Computed values

formula, symmetry, functional, energy above hull (E_hull) [meV/atom], atomisation energy per atom [eV per atom], ρ [g/cm³], formation energy per atom including spin-orbit coupling [eV per atom]
Th2NpN5, C2/c, DFT (r2SCAN), 65, 6.59, 10.38, -1.600